compound; space group; method; elastic modulus c44 [GPa]; elastic modulus c55 [GPa]; elastic modulus c66 [GPa]
K2Ag2GeS4; Fddd; r²SCAN; 11.5; 17.4; 6.5